Crystal	Symmetry	Functional	Formation energy from the elements [eV per atom]
Lu3ScS3O4	Amm2	r²SCAN	-3.10
Sc6InN7	R-3	r²SCAN	-1.86
Mn2Co	I4/mmm	r²SCAN	-0.23
MnCo2Zn	P4/mmm	r²SCAN	0.01